{"formula": "Nb2S5", "sg": "C2/c", "xc": "GGA-PBEsol", "volume of the unit cell [Å³]": 555.4, "number of atoms in the cell": 28, "volume per atom [Å³]": 19.84}
{"formula": "CaAuAgSi2", "sg": "F222", "xc": "vdW-DF2", "conventional cell volume [Å³]": 420.8, "number of formula units Z": 4, "volume per atom [Å³]": 21.04}
{"formula": "Hf1 O6 Pb2 Ti1", "sg": "P4mm, #99", "xc": "GGA-PBEsol", "unit cell volume [Å³]": 131.8, "number of formula units Z": 1, "volume per atom [Å³]": 13.18}
{"formula": "Au2CuSn", "sg": "R3m", "xc": "r²SCAN", "unit cell volume (hexagonal axes, 12 atoms) [Å³]": 227.0}